Simulation summary

Crystal, Symmetry, Theory, Result
Tl₃AsS₄, "Pnma, orthorhombic", vdW-DF3-opt2, conventional cell volume (Z = 4) 875.5 Å³
Er5Co2Te2, Cmcm, r2SCAN+rVV10, conventional cell volume 850.7 Å³; number of atoms in the cell 36
D019 Ti3In, P63/mmc, DFT (r2SCAN), conventional cell volume 144.0 Å³; number of atoms in the cell 8
CsRb₃F₈, "Immm, orthorhombic", PET-MAD-S 1.6 (machine-learned potential), conventional cell volume 475.8 Å³; number of atoms in the cell 24
Cd₃Pt₄Li, "I4/mmm, tetragonal", DFT (PBEsol), conventional cell volume 254.2 Å³; number of formula units Z 2
WSiO₄, "Cmmm, orthorhombic", DFT (PBEsol), conventional cell volume 112.6 Å³; number of atoms in the cell 12; volume per atom 9.383 Å³
ScZr2Al, I-4m2, PET-OMAD-S (machine-learned potential), conventional cell volume 163.9 Å³; number of atoms in the cell 8; volume per atom 20.49 Å³
Lu2HfSe4, Cmmm, r2SCAN+rVV10, conventional cell volume 332.5 Å³; number of atoms in the cell 14
Zr₂ZnIn₃, "Cmmm, orthorhombic", DFT (r2SCAN), conventional cell volume (12 atoms) 250.0 Å³; volume per atom 20.83 Å³
1T-hafnium(IV) selenide, "P3̄m1, trigonal", DFT-LDA, conventional cell volume (3 atoms) 69.52 Å³; volume per atom 23.17 Å³
Cs4SeCl2, Cmmm, DFT (r2SCAN), conventional cell volume (Z = 2) 723.9 Å³
Cs₃Li₂Br₃Cl₂, "I4/mmm, tetragonal", r2SCAN+rVV10, conventional cell volume 667.8 Å³; number of formula units Z 2; volume per atom 33.39 Å³
TaNbSi3C5, P3m1, hybrid DFT (HSE06), conventional cell volume (Z = 1) 118.4 Å³
Y₃Co₂Sn₇, "Cmmm, orthorhombic", DFT (r2SCAN), conventional cell volume (Z = 2) 550.8 Å³
Ba₄Ag₃, "I4̄3d, cubic", DFT (PBE), conventional cell volume (28 atoms) 1125 Å³
CNb₂, "P3̄m1, trigonal", BEEF-vdW, conventional cell volume 42.47 Å³; number of atoms in the cell 3; volume per atom 14.16 Å³
Ca4Bi2O, I4/mmm, SevenNet-l3i5+D3(BJ) (machine-learned potential), conventional cell volume 360.6 Å³; number of formula units Z 2
Au2AsPO8, C2, r2SCAN+D3(BJ), conventional cell volume 339.8 Å³; number of formula units Z 2
Eu2Rh2Al8SiGe3, I4mm, DFT (PBEsol), conventional cell volume 577.3 Å³; number of formula units Z 2
SrGa12O19, P63mc, DFT (r2SCAN), conventional cell volume 664.3 Å³; number of atoms in the cell 64; volume per atom 10.38 Å³
LiCu₂S₂, "P3̄m1, trigonal", DFT (r2SCAN), conventional cell volume 76.60 Å³; number of atoms in the cell 5
RbK2ReO4, I-4, DFT (PBEsol), conventional cell volume (16 atoms) 307.0 Å³
Hg₄CBr₄, "I4/mmm, tetragonal", PET-OMat-S (machine-learned potential), conventional cell volume (Z = 2) 419.8 Å³
TiGe, "R3̄m, rhombohedral", DFT-LDA, "conventional cell volume (hexagonal axes, 12 atoms) 213.7 Å³"